Simulation summary

We ran r2SCAN on Na4AgPO4 (P21/c) and found that its volume of the unit cell is 597.6 Å³, its number of formula units Z is 4 and its volume per atom is 14.94 Å³. When Ti4WCN4 (P3m1) is calculated with LDA (remark: doubtful), the volume of the unit cell (Z = 1) is 96.28 Å³.